C20H28MgNa2O26 [C2/m] by r2SCAN+rVV10 => band-gap shift per unit pressure -282 meV/GPa, theoretical band gap volume deformation potential 5.23 eV, theoretical logarithmic volume derivative of the minimum direct bandgap 5.25 eV, bulk modulus 18.5 GPa
SrBi₂Ta₂O₉(100) with a SrMoO₄(001) overlayer by r2SCAN+rVV10 with HSE06 band edges => VBO (film relative to the substrate) -0.66 eV, CBO (film relative to the substrate) 0.79 eV
NiRhRuO6 [P-31c] by r2SCAN+U => ratio of bulk to shear moduli (K/G) 1.88, longitudinal elastic wave velocity (vl) 6.41 km/s, transverse wave speed cT 3.57 km/s, average acoustic velocity 3.98 km/s, characteristic Debye temperature Θ 541 K, theoretical minimum κL 1.6 W m⁻¹ K⁻¹
SrSnTe₂ [P4/mmm] by HSE06+SOC => intrinsic σ/τ along the a axis at 300 K 6.8e-05 ×10¹⁸ per Ω m s, intrinsic σ/τ along the a axis at 600 K 0.024 ×10¹⁸ per Ω m s, intrinsic σ/τ along the a axis at 900 K 0.25 ×10¹⁸ per Ω m s, undoped electrical conductivity over relaxation time along the c axis at 300 K 5.2e-05 ×10¹⁸ per Ω m s, undoped electrical conductivity over relaxation time along the c axis at 600 K 0.017 ×10¹⁸ per Ω m s, undoped electrical conductivity over relaxation time along the c axis at 900 K 0.16 ×10¹⁸ per Ω m s